compound	symmetry	method	result
orthorhombic Re3Co5	Pmm2	PET-OMat-S (machine-learned potential)	cell volume 100.2 Å³; number of formula units Z 1
MoReS4	Pm	PBE+D3(BJ)	unit-cell volume 102.1 Å³; number of formula units Z 1; volume per atom 17.02 Å³
tetragonal Ca2LaAlO	P4/mmm	MACE-MPA-0 (machine-learned potential)	unit cell volume 118.8 Å³; number of atoms in the cell 5
Cu	Fm-3m	GFN1-xTB (tight binding)	unit cell volume 55.96 Å³; number of atoms in the cell 4